| Crystal | Symmetry | Theory | r2SCAN average energy separation of spin-split bands at the Fermi level [meV] |
|---|---|---|---|
| TaSeS | Pm | r²SCAN with spin-orbit coupling | 163 |
| BaIrGe2Sb | I4mm | r²SCAN with spin-orbit coupling | 130 |